DFT results

Task: estimate the r²SCAN result for monoclinic Ra2CaAmO6 (space group P21/c).
Answer: energy above hull (E_hull) 0.0 meV atom⁻¹, cohesive energy 5.26 eV per atom, density ρ 8.31 g cm⁻³ and E_form (SOC) -2.916 eV per atom

Task: estimate the r²SCAN result for cubic LiGdAuAl (space group F-43m).
Answer: energy above hull (E_hull) 11 meV atom⁻¹, cohesive energy 3.77 eV per atom, density ρ 8.53 g cm⁻³ and E_form (SOC) -0.639 eV per atom

Task: estimate the r²SCAN result for CaNb2O6 (space group C2/m).
Answer: energy above hull (E_hull) 16 meV atom⁻¹, cohesive energy 6.67 eV per atom and density ρ 4.31 g cm⁻³
Experimentally, CaNb2O6 (Pbcn) has a density of 4.76 g/cm³ (from XRD lattice parameters).

Task: estimate the r2SCAN+rVV10 result for BaLaCuS3 (space group Pnma).
Answer: energy above hull (E_hull) 14 meV atom⁻¹, cohesive energy 5.31 eV per atom and density ρ 4.89 g cm⁻³